We ran r2SCAN meta-GGA on NbMnRuGa [F-43m] and found that its formation energy relative to the convex hull is 81 meV per atom, its energy of cohesion is 5.03 eV atom⁻¹, its DOS(EF) is 0.21 per eV per atom, its unenhanced Sommerfeld coefficient γ is 1.96 mJ/(mol K²) and its mass density is 8.93 g/cm^3. We ran r2SCAN meta-GGA on the Rh-In-Ga compound Rh₂InGa₂ [P4/mbm, No. 127] and found that its formation energy relative to the convex hull is 89 meV per atom, its energy of cohesion is 4.32 eV atom⁻¹, its DOS(EF) is 0.26 per eV per atom, its unenhanced Sommerfeld coefficient γ is 3.00 mJ/(mol K²) and its mass density is 9.76 g/cm^3. When Sc2Au3 [I4/mmm] is calculated with r2SCAN meta-GGA, the formation energy relative to the convex hull is 10 meV per atom, the energy of cohesion is 4.52 eV atom⁻¹, the DOS(EF) is 0.45 per eV per atom, the unenhanced Sommerfeld coefficient γ is 5.30 mJ/(mol K²), the mass density is 12.04 g/cm^3 and the spin-orbit-corrected formation energy per atom is -0.883 eV atom⁻¹. We ran r2SCAN meta-GGA on rubidium potassium mercury oxide (Rb₄K₂Hg₂O) [C2/m, No. 12] and found that its formation energy relative to the convex hull is 42 meV per atom, its energy of cohesion is 1.40 eV atom⁻¹, its DOS(EF) is 0.51 per eV per atom, its unenhanced Sommerfeld coefficient γ is 10.89 mJ/(mol K²), its mass density is 3.36 g/cm^3 and its spin-orbit-corrected formation energy per atom is -0.466 eV atom⁻¹. We ran r2SCAN meta-GGA on chromium rhodium sulfide (Cr₃Rh₃S₈) [P1̄, No. 2] and found that its formation energy relative to the convex hull is 58 meV per atom, its energy of cohesion is 4.38 eV atom⁻¹, its DOS(EF) is 0.30 per eV per atom, its unenhanced Sommerfeld coefficient γ is 9.9 mJ/(mol K²) and its mass density is 5.21 g/cm^3. We ran r2SCAN meta-GGA on CePt2GaSi [P4/nmm] and found that its formation energy relative to the convex hull is 0.0 meV per atom, its energy of cohesion is 5.70 eV atom⁻¹, its DOS(EF) is 0.61 per eV per atom, its unenhanced Sommerfeld coefficient γ is 7.20 mJ/(mol K²), its mass density is 11.34 g/cm^3 and its spin-orbit-corrected formation energy per atom is -1.122 eV atom⁻¹. We ran r2SCAN meta-GGA on the Zr-Fe-Ga compound Zr₃Fe₈Ga [P3m1, No. 156] and found that its formation energy relative to the convex hull is 75 meV per atom, its energy of cohesion is 4.92 eV atom⁻¹, its DOS(EF) is 0.58 per eV per atom, its unenhanced Sommerfeld coefficient γ is 16.4 mJ/(mol K²) and its mass density is 7.60 g/cm^3. We ran r2SCAN meta-GGA on the Mg-Rh-Cu compound Mg₃RhCu [Cmcm, No. 63] and found that its formation energy relative to the convex hull is 46 meV per atom, its energy of cohesion is 3.16 eV atom⁻¹, its DOS(EF) is 0.37 per eV per atom, its unenhanced Sommerfeld coefficient γ is 4.30 mJ/(mol K²) and its mass density is 4.90 g/cm^3. When strontium palladium silver nitride (Sr₂PdAgN) [P4/mmm, No. 123] is calculated with r2SCAN meta-GGA, the formation energy relative to the convex hull is 105 meV per atom, the energy of cohesion is 3.53 eV atom⁻¹, the DOS(EF) is 0.35 per eV per atom, the unenhanced Sommerfeld coefficient γ is 4.10 mJ/(mol K²) and the mass density is 5.96 g/cm^3. We ran r2SCAN meta-GGA on the Ba-Pt-Zn compound Ba₃Pt₃Zn [Cmcm, No. 63] and found that its formation energy relative to the convex hull is 54 meV per atom, its energy of cohesion is 4.29 eV atom⁻¹, its DOS(EF) is 0.55 per eV per atom, its unenhanced Sommerfeld coefficient γ is 9.03 mJ/(mol K²), its mass density is 9.27 g/cm^3 and its spin-orbit-corrected formation energy per atom is -0.735 eV atom⁻¹. We ran r2SCAN meta-GGA on Sr3AgSi2 [Pnma] and found that its formation energy relative to the convex hull is 84 meV per atom, its energy of cohesion is 3.31 eV atom⁻¹, its DOS(EF) is 0.69 per eV per atom, its unenhanced Sommerfeld coefficient γ is 9.72 mJ/(mol K²) and its mass density is 3.93 g/cm^3. When HfZr3Zn2 [P4/mmm] is calculated with r2SCAN meta-GGA, the formation energy relative to the convex hull is 28 meV per atom, the energy of cohesion is 4.59 eV atom⁻¹, the DOS(EF) is 0.79 per eV per atom, the unenhanced Sommerfeld coefficient γ is 11.16 mJ/(mol K²), the mass density is 8.07 g/cm^3 and the spin-orbit-corrected formation energy per atom is -0.197 eV atom⁻¹. We ran r2SCAN+rVV10 on potassium barium telluride (K₈BaTe₆) [I4̄2m, No. 121] and found that its formation energy relative to the convex hull is 21 meV per atom, its energy of cohesion is 2.91 eV atom⁻¹, its DOS(EF) is 0.30 per eV per atom, its unenhanced Sommerfeld coefficient γ is 10.5 mJ/(mol K²), its mass density is 3.52 g/cm^3 and its spin-orbit-corrected formation energy per atom is -1.265 eV atom⁻¹. When Ca2RhGa2 [C2/m] is calculated with r2SCAN meta-GGA, the formation energy relative to the convex hull is 28 meV per atom, the energy of cohesion is 3.70 eV atom⁻¹, the DOS(EF) is 0.44 per eV per atom, the unenhanced Sommerfeld coefficient γ is 5.20 mJ/(mol K²) and the mass density is 4.83 g/cm^3. We ran r2SCAN+rVV10 on rubidium thallium manganese sulfide (RbTl₂MnS₄) [I4̄2m, No. 121] and found that its formation energy relative to the convex hull is 96 meV per atom, its energy of cohesion is 3.34 eV atom⁻¹, its DOS(EF) is 0.18 per eV per atom, its unenhanced Sommerfeld coefficient γ is 3.44 mJ/(mol K²), its mass density is 5.49 g/cm^3 and its spin-orbit-corrected formation energy per atom is -0.652 eV atom⁻¹. When Pd3Bi2As [Cmc21] is calculated with r2SCAN meta-GGA, the formation energy relative to the convex hull is 10 meV per atom, the energy of cohesion is 3.60 eV atom⁻¹, the DOS(EF) is 0.40 per eV per atom, the unenhanced Sommerfeld coefficient γ is 5.64 mJ/(mol K²), the mass density is 10.95 g/cm^3 and the spin-orbit-corrected formation energy per atom is -0.272 eV atom⁻¹.